{"compound": "Pa2FeB10", "space_group": "Pbam", "method": "DFT-r2SCAN", "highest zone-centre vibrational wavenumber excluding the longitudinal-optical (LO) shift [1/cm]": 1265, "minimum optical vibrational frequency [1/cm]": 75, "root-mean-square vibrational frequency [1/cm]": 633}